First-principles data

1. potassium titanium oxide (KTiO3) in No. 12: hybrid DFT (HSE06) calculated band-gap energy 3.4 eV
2. zinc vanadium oxide (ZnV2O6) in No. 60, vanadium vacancy: r²SCAN with HSE06 band edges (0/-1) thermodynamic transition level above the valence band edge 2.05 eV, (0/-1) thermodynamic transition level below the conduction band edge 1.46 eV, (-1/-2) thermodynamic transition level above the valence band edge 2.31 eV, (-1/-2) thermodynamic transition level below the conduction band edge 1.20 eV, (-4/-5) thermodynamic transition level above the valence band edge 3.26 eV, (-4/-5) thermodynamic transition level below the conduction band edge 0.24 eV